DFT results

Crystal	Symmetry	Theory	Remark	Result
K2TeOF4	Cmcm	CHGNet 0.3.0 (machine-learned potential)	-	volume of the conventional unit cell 604.5 Å³; number of atoms in the cell 32; volume per atom 18.89 Å³
HfNi₆Sb	P4/mmm	SevenNet-l3i5 (machine-learned potential)	-	volume of the conventional unit cell (Z = 1) 102.9 Å³
TaMoSi3C5	R3m	r2SCAN meta-GGA	-	volume of the conventional unit cell (hexagonal axes) 349.4 Å³; number of formula units Z 3
NiTi₂V	P4/mmm	PET-OMat-S (machine-learned potential)	-	volume of the conventional unit cell (Z = 1) 57.13 Å³
Na2CoGeO4	P2/c	r²SCAN+U	-	volume of the conventional unit cell 165.1 Å³; number of formula units Z 2
Ni7Cu5	Pmm2	DFT (PBEsol)	-	volume of the conventional unit cell (12 atoms) 128.6 Å³
N₂NbSY	P6̄m2	DFT (PBEsol)	-	volume of the conventional unit cell 144.7 Å³; number of formula units Z 2; volume per atom 14.47 Å³
Zn4Ag3	I4/mmm	DFT (PBEsol)	doubtful: it relaxed to a cell whose proportions differ from the given one's by over 8%	volume of the conventional unit cell 209.7 Å³; number of atoms in the cell 14; volume per atom 14.98 Å³